DFT results

With r2SCAN+rVV10, we obtain for Cs$_2$NH$_2$ (C2) a shear modulus of 1 GPa and a Young's modulus of 3 GPa.
With r2SCAN, we obtain for VGaAl (I4/mmm) a shear modulus of 55.2 GPa, a Young's modulus of 144 GPa, a Poisson ratio of 0.31, a density of 5.37 g/cm³, a hydrostatic bulk modulus of 124 GPa and a universal anisotropy index of 3.3.
With r2SCAN, we obtain for Mn$_2$C (Pnnm) a shear modulus of 81 GPa.
Calculations on TaNbN2 (P-6m2) with r2SCAN yield a shear modulus of 244 GPa and a Young's modulus of 593 GPa.
With r2SCAN, we obtain for TlZn(SO$_4$)Cl (P2$_1$/c) a shear modulus of 11.4 GPa, a Young's modulus of 28.8 GPa, a Poisson ratio of 0.26, a density of 4.75 g/cm³, a hydrostatic bulk modulus of 19.3 GPa and a universal anisotropy index of 0.69.
Calculations on SnSbO$_4$ (Cmmm) with r2SCAN yield a shear modulus of 81.0 GPa, a Young's modulus of 212 GPa, a Poisson ratio of 0.31, a density of 6.60 g/cm³, a hydrostatic bulk modulus of 182 GPa and a universal anisotropy index of 1.8.
With r2SCAN, we obtain for Co$_{28}$Ni (I-43m) a shear modulus of 69.6 GPa, a Young's modulus of 189 GPa, a Poisson ratio of 0.36, a density of 9.01 g/cm³, a hydrostatic bulk modulus of 218 GPa and a universal anisotropy index of 0.52.
With r2SCAN, we obtain for MgPdAuGa (F-43m) a shear modulus of 29.1 GPa, a Young's modulus of 81.0 GPa, a Poisson ratio of 0.39, a density of 10.4 g/cm³, a hydrostatic bulk modulus of 122 GPa and a universal anisotropy index of 4.0.